First-principles data

| crystal | symmetry | theory | relative coherence contribution to the lattice thermal conductivity at 300 K (dispersion-corrected r2SCAN) [%] | highest-to-lowest directional ratio of lattice thermal conductivity κ_l at 300 K obtained by solving the BTE with r2SCAN force constants | minimum over directions of the lattice thermal conductivity κ_l at 300 K from r2SCAN Boltzmann transport [W m-1 K-1] | mean relative phonon linewidth at 300 K (dispersion-corrected r2SCAN) [%] | r2SCAN BTE lattice thermal conductivity at 300 K, averaged over x, y and z [W m-1 K-1] |
|---|---|---|---|---|---|---|---|
| S3ScTb | Pnma, no. 62 | Boltzmann equation in r²SCAN+rVV10 | 12.1 | 1.17 | 2.21 | 2.1 | 2.39 |